Computed values

Crystal; Symmetry; Theory; Result
Mo2Pt2S5Te3; P3m1; r²SCAN+D3(BJ); "volume of the unit cell 249.7 Å³; number of atoms in the cell 12"
spinel ZnGa2O4; Fd-3m; PBEsol, at 300 K with vibrations, on the crystal relaxed again in that; volume of the unit cell (Z = 8) 586.3 Å³